DFT results

At the DFT (LDA) level, GaAlSb2 (Pmc21) shows a volume of the conventional unit cell of 224.6 Å³ and a number of formula units Z of 2. According to rev-vdW-DF2, cubic La2O3 has a conventional cell volume of 1463 Å³ and a number of atoms in the cell of 80. According to rigid-ion Morse (force field), cubic perovskite CaSnO3 has a unit cell volume of 64.70 Å³ and a number of atoms in the cell of 5. At the DFT (r2SCAN) level, Zn6Te5Se (C2/m, #12) shows a unit-cell volume of 546.7 Å³, a number of atoms in the cell of 24 and a volume per atom of 22.78 Å³. According to MACE-MPA-0 (machine-learned potential), Li5TaO5 (C2/m, #12) has a unit cell volume of 222.1 Å³, a number of atoms in the cell of 22 and a volume per atom of 10.10 Å³. At the rev-vdW-DF2 level, LiO2I (P4_2/ncm, #138) shows a volume of the conventional unit cell of 223.8 Å³ and a number of formula units Z of 4. At the DFT (LDA) level, ZnCd3Te4 (P-43m, #215) shows a volume of the unit cell of 252.1 Å³ and a number of atoms in the cell of 8. According to DFT-PBE, LaPt4B4 (P4_2/n, #86) has a unit cell volume of 252.0 Å³ and a number of atoms in the cell of 18. According to DFT-PBEsol, NbW2Co4 (I4mm, #107) has a volume of the unit cell (Z = 2) of 180.8 Å³. According to DFT-PBEsol, YLuO3 (R3c, #161) (remark: doubtful) has a unit cell volume (hexagonal axes) of 414.6 Å³ and a number of formula units Z of 6. According to DFT (r2SCAN), PdCu4 (P42/m) has a cell volume (20 atoms) of 244.4 Å³ and a volume per atom of 12.22 Å³. According to MACE-MPA-0 (machine-learned potential), ZrSiO4 (F-43m, #216) has a cell volume V of 579.1 Å³ and a number of atoms in the cell of 24. At the hybrid DFT (HSE06) level, RbTlI2 (R-3m, #166) shows a unit cell volume (hexagonal axes, 12 atoms) of 579.3 Å³. At the DFT (r2SCAN) level, Cr3Ge (Fm-3m, #225) shows a cell volume V of 210.9 Å³ and a number of atoms in the cell of 16. At the DFT-PBEsol level, Sc4NiPt2Pd (R-3m, #166) shows a unit-cell volume (hexagonal axes, 24 atoms) of 405.0 Å³. According to DFT-PBEsol, GaBAsSb (R3m, #160) has a unit cell volume (hexagonal axes, 12 atoms) of 243.0 Å³. At the SCAN level, In5Sb3As2 (I-4m2, #119) shows a conventional cell volume of 642.6 Å³ and a number of formula units Z of 2. According to hybrid DFT (HSE06), MgHgZn8Se6Te4 (C2, #5) has a volume of the unit cell (40 atoms) of 1052 Å³ and a volume per atom of 26.31 Å³. At the DFT-PBEsol level, CoPdSi2 (Pmc2_1, #26) shows a cell volume V of 102.9 Å³, a number of atoms in the cell of 8 and a volume per atom of 12.87 Å³. According to PW91, Sc2GaAlO6 (R3, #146) has a volume of the unit cell (hexagonal axes) of 316.4 Å³ and a number of formula units Z of 3. At the rSCAN level, pyrite-type IrO2 shows a unit cell volume (12 atoms) of 117.3 Å³. At the DFT (LDA) level, Na2HI (P4/mmm, #123) shows a unit cell volume (Z = 1) of 102.5 Å³. At the SCAN level, RuW3CN3 (P-6m2, #187) shows a volume of the unit cell of 80.75 Å³, a number of formula units Z of 1 and a volume per atom of 10.09 Å³. According to r2SCAN+D3(BJ), TaVAl (Imma, #74) has a conventional cell volume of 181.7 Å³ and a number of atoms in the cell of 12. At the DFT-PBE level, InHF2 (P4/mmm, #123) shows a unit-cell volume of 67.12 Å³ and a number of formula units Z of 1. According to LAK, RbCdF3 (Pm-3m, #221) has a volume of the conventional unit cell of 87.81 Å³ and a number of formula units Z of 1. At the EAM (force field) level, AgPd (P3m1, #156) shows a unit cell volume (Z = 2) of 63.41 Å³. According to DFT (r2SCAN), Ti35Nb (P-6m2, #187) has a volume of the unit cell of 624.2 Å³, a number of atoms in the cell of 36 and a volume per atom of 17.34 Å³. According to PET-OMAD-S+D3(BJ) (machine-learned potential), InGaSe2 (P6_3mc, #186) has a volume of the unit cell of 201.1 Å³ and a number of formula units Z of 2. According to DFT-PBEsol, Ta2MoRe (Fm-3m) has a volume of the conventional unit cell (Z = 4) of 257.8 Å³. At the DFT (LDA) level, Al4CO4 (Cmc2_1, #36) shows a unit cell volume of 434.0 Å³ and a number of atoms in the cell of 36. At the optB88-vdW level, TaSTe (R3m, #160) shows a unit cell volume (hexagonal axes, Z = 3) of 213.7 Å³.